Compound; Space group; System; Theory; Remark; Result; observed
K2NaPbF6; P2_1/c, no. 14; -; r²SCAN; -; "hole effective mass along b 5.3 m_e; hole eff. mass (a direction) 7.1 m_e; m_h* (⊥ ab plane) 38 m_e"; -
C10H8Br2HgN2S2; C2/c, no. 15; -; r2SCAN+rVV10; -; "electron DOS mass m_de 4.0 m_e; conduction band effective density of states N_c at 300 K 2e+20 cm⁻³; energy of the next conduction band above the lowest one 0.00 eV; hole effective mass m_h* 6.6 m_e; hole DOS effective mass 11 m_e; effective DOS N_v (T = 300 K) 8.6e+20 cm⁻³"; -
GdNiAl2; Cmcm, no. 63; -; r²SCAN; -; "unscreened free-carrier plasma energy ħω_p 3.83 eV; smallest eigenvalue of the unscreened plasma frequency tensor 3.29 eV; lowest bulk plasmon energy 14.77 eV; −ε_1/ε_2 at 633 nm 0.01; α_s (opaque sample) 44 %; fraction of daylight transmitted by a 10-nm-thick film 24 %"; -
HgNiGe2O6; C2/c, no. 15; -; r2SCAN+U; -; "nickel electric field gradient (V_zz) -4.76 ×10²¹ V/m²; EFG asymmetry (Ni) 0.12; abs(C_Q) for Ni 18.7 MHz; highest NQR transition frequency for Ni 9.35 MHz; germanium electric field gradient (V_zz) -8.14 ×10²¹ V/m²; EFG asymmetry (Ge) 0.29"; -
Cd3Zn3STe5; P1, no. 1; neutral Cd vacancy (site 1 of 3), pure-element reservoirs, 24-atom supercell; MACE-MPA-0 (machine-learned potential); -; ΔE_f 1.93 eV; -
BaNiO2; Cmcm, no. 63; O interstitial, under the most favorable growth conditions for the defect; r2SCAN with HSE06 band edges; -; formation energy E_f of the defect with charge -2 for a Fermi level at the top of the valence band 2.92 eV; -
Ca3Y2SiS4; C2/m, no. 12; -; r²SCAN; -; volume 23.5 Å³/atom; -
CaMg5In2; Immm; -; r²SCAN; -; "first-neighbor distance r(Mg–In) 2.93 angstrom; first-neighbor distance r(Ca–In) 3.31 angstrom"; -
CAS2; P-3, no. 147; -; PET-OMAD-S (machine-learned potential); -; B_0 99 GPa; CaAl2Si2O8 (Ca-feldspar, P-1): bulk modulus = 85 GPa
La3ZnN; Pnma, no. 62; -; r2SCAN+rVV10; -; "interband imaginary permittivity ε″ at 0.5 eV 49; interband imaginary permittivity ε″ at 0.75 eV 42; interband imaginary permittivity ε″ at 1 eV 34; interband imaginary permittivity ε″ at 1.25 eV 28; interband imaginary permittivity ε″ at 1.5 eV 21; interband imaginary permittivity ε″ at 2 eV 19"; -
MnRhZn2; I4/mmm, no. 139; -; r²SCAN; -; "lightness in the CIE L*a*b* color space 79; color coordinate a* -7; CIELAB yellow-blue coordinate b* 1; C* 7"; -
SrLa2Pt; R-3m, no. 166; -; r²SCAN; -; "size of the spin moment per strontium atom with spin-orbit interaction included 0.16 μ_B; total spin moment (SOC included) 0.43 μB per formula unit"; -
Na2LiGaAs2(110); Cmce, no. 64; outermost layer Na, subsurface As and Ga; r²SCAN; -; E_surf 0.60 J m⁻²; -
Cd3Zn3S4Te2; Cm; neutral Te vacancy (next to 1 Cd and 3 Zn), 36-atom cell, from the pure elements; HSE; -; ΔE_f 2.25 eV; -
Eu3Rh2B2N3; I4/mmm; -; r²SCAN; -; "lightness in the CIE L*a*b* color space 72; color coordinate a* 1; CIELAB yellow-blue coordinate b* 8; C* 8"; -
LaCu2GaSn; P4/nmm, no. 129; -; r²SCAN; -; "average QTAIM atomic volume of La 22.6 Å^3; average QTAIM atomic volume of Cu 16.8 Å^3; average QTAIM atomic volume of Ga 18.4 Å^3; average QTAIM atomic volume of Sn 24.7 Å^3"; -
Sc2TiCu; P4/mmm, no. 123; -1% strain applied along the [001] axis; r²SCAN; -; mean transverse normal strain 0.381 %; -
TaGa2Si; I4/mmm, no. 139; -; r²SCAN; -; volume 15.3 Å³/atom; -
In-Sn-O glass (cation ratio In:Sn = 70:30); -; -; r2SCAN with HSE06's shift; a learned potential made the glass; real part of the refractive index at 633 nm 2.123; -
IrTaO5; P-1; -; r2SCAN+rVV10; -; formation enthalpy -1.87 eV per atom; -
Pb3CdSe2Te2; R-3m, no. 166; -; DFT-LDA; doubtful: it includes the strain energy of another functional's geometry; formation enthalpy -0.42 eV per atom; -
Lu3O4; P-1, no. 2; -; r²SCAN; -; volume 14.9 Å³/atom; -
Ba2GaSbO; P2_1/m, no. 11; -; r2SCAN+rVV10; -; elastic constant C46 4.5 GPa; -
LaZnAsN; R3m, no. 160; -; GGA-PBEsol; -; "product of resistivity and electron mean free path, averaged over directions 15.72 10⁻¹⁶ Ω m²; basal-plane ρλ 14.93 10⁻¹⁶ Ω m²; ρ_0λ along c 17.59 10⁻¹⁶ Ω m²; polycrystalline Poisson's ratio ν (Hill average) 0.370; longitudinal sound velocity v_l (polycrystalline) 4.248 km/s; polycrystalline transverse sound velocity 1.932 km/s"; -
magnesite (MgCO3); R-3c; Cl on O's site; r2SCAN with HSE06 band edges; -; "zero-phonon line for hole capture in charge state 0 4.53 eV; lattice reorganization energy λ (h⁺ capture, initial q = 0) 2.21 eV; mean phonon energy ħω for hole capture at q = 0 88 meV; lower limit on the Huang–Rhys factor for hole capture by a center of charge 0 25.1; classical barrier for nonradiative hole capture in charge state 0 0.61 eV; emission maximum assuming radiative hole capture by a center of charge 0 2.32 eV"; -
HfTi3VN5; Cm, no. 8; neutral antisite vanadium on the Ti sublattice (site 3 of 3), pure-element reservoirs, 30-atom supercell; r2SCAN+D3(BJ); -; ΔE_f 1.56 eV; -
C16H28CoN2O8; P-1, no. 2; -; HSE; -; calculated band gap E_g 4.21 eV; -
Cs2CdZn3F12; R-3m, no. 166; -; r²SCAN; -; "cesium electric field gradient (V_zz) -0.46 ×10²¹ V/m²; EFG asymmetry (Cs) 0.00; abs(C_Q) for Cs 0.038 MHz; highest NQR transition frequency for Cs 0.008 MHz; cadmium electric field gradient (V_zz) 3.34 ×10²¹ V/m²; EFG asymmetry (Cd) 0.00"; -
CoSbF5; C2/c; -; r2SCAN+U; -; "electron effective mass along an axis tilted 8 degrees from [10−1] 4.8 m_e; electron effective mass along an axis tilted 12 degrees from [101] 7.9 m_e; electron effective mass m_e* along the b direction 10 m_e"; -
bulk 2H-molybdenum disulfide; -; Cr_i diffusion, q=+1, unpaired electrons: 5; r²SCAN; -; migration barrier in the (0 0 1) plane 0.71 eV; -
Rb3Cu2F7; I4/mmm, no. 139; -; HSE; -; maximum absolute local magnetic moment on Cu (atomic-sphere integration) 0.84 μ_B; -
CrMn2Pd; Fm-3m, no. 225; -; MACE-MPA-0 (machine-learned potential); -; lowest Γ-point phonon frequency excluding acoustic modes (imaginary reported as negative) 166.2 cm^-1; -